Na3MoO4Cl (P4/nmm), at 300 K by DFT-r2SCAN => phonon frequency below which 50% of the heat is carried 62 cm-1